Calculated properties

Q: What does r2SCAN give for Ca₂MgSiF₂ (space group P6₃/mmc, no. 194)?
A: The magnetic moment per formula unit is 0.00 μB.